Q: What does mBEEF give for beta-CuCNS [P63mc, hexagonal] (-4.5% uniaxial strain along [11-20], other dimensions held)?
A: The hole mass (harmonic mean over directions) is 0.930 m_e.

Q: What does r2SCAN+rVV10 give for monoclinic Sn2AuGeTe4 [P2/m, monoclinic]?
A: The states at the Fermi level per eV per atom of its element (Te 5p) is 0.28.

Task: estimate the r2SCAN meta-GGA result for RhPdCuSb [F-43m] (remark: elastically unstable).
Answer: elastic constant (C11) 168 GPa, elastic constant (C12) 175 GPa and elastic constant (C44) 75.7 GPa

Q: What does r2SCAN+U give for tetragonal SnNbMoO6 (tin niobium molybdenum oxide) [P42nm, tetragonal]?
A: The energy above hull is 16 meV/atom, the density is 6.17 g/cm³ and the formation energy with spin-orbit coupling is -2.364 eV/atom.